Computed values

* trigonal Al$_{2}$LaC$_{2}$ in P$\bar{3}$m1, No. 164: r2SCAN optical reflectivity R at 450 nm 32 %, optical reflectivity R at 550 nm 30 %, optical reflectivity R at 633 nm 27 %, optical reflectivity R at 650 nm 27 %
* triclinic C$_{32}$H$_{20}$Cl$_{4}$F$_{6}$N$_{4}$NiS$_{2}$ in P$\bar{1}$, No. 2: r2SCAN+rVV10 nearest-neighbour bond length d(H–C) 1.08 Å, nearest-neighbour bond length d(N–C) 1.17 Å, nearest-neighbour bond length d(C–F) 1.32 Å, shortest C–C bond length 1.38 Å, nearest-neighbour bond length d(C–Cl) 1.77 Å, nearest-neighbour bond length d(C–S) 1.77 Å
* orthorhombic In$_{2}$Y$_{5}$Te$_{2}$ in Cmce, No. 64: r2SCAN+rVV10 g(E$_{F}$) 0.41 per eV per atom
* tetragonal CdSiP$_{2}$ in I$\bar{4}$2d, No. 122, (001)-plane biaxial strain: +0.75%: RS-DDH computed band gap 1.87 eV; vs observed: unstrained CdSiP2 (chalcopyrite, I-42d): band gap = 2.2 eV (298 K)
* Pnma GdScO3(110) on P63mc BeO(0001)A: r2SCAN+rVV10 with HSE06 band edges (remark: 4f levels left out) VBO (GdScO$_{3}$ relative to BeO) 0.491 eV, CBO (GdScO$_{3}$ relative to BeO) -2.82 eV
* monoclinic EuI$_{3}$O$_{9}$ in P2$_{1}$/c, No. 14: r2SCAN atomic volume 15.2 Å³/atom
* tetragonal CoCaF$_{4}$ in I4/mcm, No. 140: r2SCAN+U energy above the convex hull 46 meV atom⁻¹, ρ 3.92 g/cc
* monoclinic In$_{2}$BNSb$_{2}$ in Cm, No. 8: r2SCAN frequency of the lowest Γ-point optical mode (negative values denote imaginary frequencies) 44.71 1/cm
* orthorhombic AlGa$_{3}$As$_{4}$ in Pmm2, No. 25, Si$_\text{Ga}$ defect (site 2 of 2), x_Si = 16.7%: r2SCAN computed largest gap near E$_{F}$ 1.070 eV, computed energy separation between the highest filled and lowest empty states 0.000 eV; vs observed: Ga0.75Al0.25As (alloy, F-43m): band gap = 1.81 eV (film, 300 K, direct, reflectivity)
* orthorhombic GaLaBa$_{2}$Se$_{5}$ in Ima2, No. 46, gap: HSE06, wavelength: 248, period: 100, width: 30, height: 150: r2SCAN with the gap of HSE06, with independent particles n$_{film}$(248 nm) 2.98, imaginary part of the film's refractive index at 248 nm 1.38
* MgHfPdCu in F-43m: r2SCAN g(E$_{F}$) 0.58 per eV per atom
* tetragonal Cs$_{2}$SeCl$_{2}$Br$_{4}$ in I4/mmm, No. 139: LC-ωPBE computed minimum direct band gap 7.638 eV
* rhombohedral InCl$_{3}$ in R$\bar{3}$, No. 148, at 3 gigapascals: MACE-MPA-0+D3(BJ) (machine-learned potential) atomic volume 23.5 Å³/atom
* cubic CoTeSe in P2$_{1}$3, No. 198: r2SCAN + SOC Co orbital magnetic moment (spin quantization axis along a) 0.057 μB, Te orbital magnetic moment (spin quantization axis along a) 0.009 μB, Se orbital magnetic moment (spin quantization axis along a) 0.004 μB
* monoclinic VTi$_{2}$HfSe$_{8}$ in P2/m, No. 10, free-standing 2D crystal, thickness 1 layer: rVV10 energy of cleavage 0.44 J m-2
* smithsonite (ZnCO3) in R-3c: HSE06 computed band gap 5.86 eV
* trigonal Ru$_{2}$TlRb$_{3}$O$_{8}$ in P$\bar{3}$m1, No. 164: r2SCAN hole effective mass m$_{h}$* in the (001) plane 19 m_0, c-axis hole mass m$_{h}$,c 27 m_0
* monoclinic Bi$_{3}$AcS$_{6}$ in P2$_{1}$/m, No. 11, Bi$_\text{S}$ defect, Wyckoff position 2e at (0.1, 0.25, 0.93): r2SCAN+rVV10 with HSE06 band edges (remark: further charges may be stable) photoluminescence linewidth at 300 K for recombination of a conduction-band electron with the defect in charge state 0 0.32 eV
* rhombohedral AlIn$_{4}$As$_{3}$Sb$_{2}$ in R3m, No. 160, (0001)-plane biaxial strain: +0.75%: PBEsol frequency of the lowest Γ-point optical mode (negative values denote imaginary frequencies) 26.97 1/cm
* monoclinic Ti$_{3}$FeBi$_{5}$O$_{15}$ in Cm, No. 8: r2SCAN+U band gap pressure coefficient -34.2 meV/GPa, computed derivative of the band gap with respect to ln V 2.62 eV, computed dE_g^dir/d ln V 0.80 eV, relative change in magnetic moment per unit volumetric strain, (dM/M)/(dV/V) 0.13, bulk modulus B 76.7 GPa
* rhombohedral CuPt$_{2}$Ge$_{4}$ in R$\bar{3}$m, No. 166: r2SCAN 4p orbital population per Ge atom (occupied states) 2.6, barycentre of the filled part of the Ge 4p band referenced to the Fermi energy -3.98 eV
* orthorhombic AuAg$_{3}$Ca$_{4}$ in Pmm2, No. 25: r2SCAN Bader partial charge averaged over Ca sites 1.36 e, Bader partial charge averaged over Ag sites -1.29 e, Bader partial charge averaged over Au sites -1.60 e
* CrMoO4 in Cmmm: r2SCAN+U Cr magnetic moment 2.43 μB, Mo magnetic moment 0.65 μB
* cubic ZnTe in F$\bar{4}$3m, No. 216, hole-type charge carriers: PBEsol on HSE06 bands + SOC total density-of-states effective mass at 300 K 0.71 m_0, effective DOS N$_{eff}$ (T = 300 K) 1.5 ×10¹⁹ per cm³, model-predicted Seebeck coefficient α at a doping level of 1e18 cm⁻³ and T = 300 K 420 μV/K, highest model-predicted power factor (PF) at 300 K 14 μW/(cm K²), high-frequency dielectric constant 7.50, static dielectric constant ε$_{0}$ 10.0
* C14 Ru$_{2}$Sc: r2SCAN α$_{a}$ (300 K) 14.3 10⁻⁶/K, linear thermal expansion coefficient α$_{b}$ at 300 K 14.3 10⁻⁶/K, linear thermal expansion coefficient along the c axis at 300 K -4.9 10⁻⁶/K
* monoclinic LuBr$_{3}$ in C2/m, No. 12: r2SCAN+rVV10 electron effective mass 0.95 m_0
* orthorhombic V$_{3}$CaSb$_{4}$ in Fmmm, No. 69, (1 1 1) surface, Sb-terminated, with Ca, Sb and V beneath and, on the other side, VSb-terminated, with Sb beneath: r2SCAN surface energy γ̄ (mean of top and bottom surfaces) 0.81 J m-2, half the trace of the mean surface stress tensor (tensile positive) 0.7 N/m
* rhombohedral Al$_{4}$Zr$_{3}$C$_{6}$ in R$\bar{3}$m, No. 166: r2SCAN bulk modulus B$_{0}$ 199 GPa
* tetragonal CdAg$_{16}$B$_{15}$Se$_{32}$ in I$\bar{4}$, No. 82: r2SCANh net magnetization 0.00 μB/atom
* potassium hexafluorotitanate in Fm-3m: r2SCAN 3p orbital population per K atom (occupied states) 6.0, barycentre of the filled part of the K 3p band referenced to the valence band edge E$_{v}$ -9.14 eV, 3d orbital population per Ti atom (occupied states) 1.8, barycentre of the filled part of the Ti 3d band referenced to the valence band edge E$_{v}$ -2.31 eV, 2p orbital population per F atom (occupied states) 5.6, barycentre of the filled part of the F 2p band referenced to the valence band edge E$_{v}$ -1.14 eV
* chalcopyrite CuBSe$_{2}$: r2SCAN computed minimum direct band gap 1.719 eV
* tetragonal Au$_{4}$Ag$_{4}$Pd in I4/mmm, No. 139: r2SCAN avg. Bader vol. (Pd) 16.6 Å^3, avg. Bader vol. (Ag) 15.7 Å^3, avg. Bader vol. (Au) 18.7 Å^3